Calculated properties

When the (110) surface of LaTaO4 (Cmc21) (7.6 Å film) is calculated with r²SCAN, the valence band maximum below the vacuum level is 5.97 eV.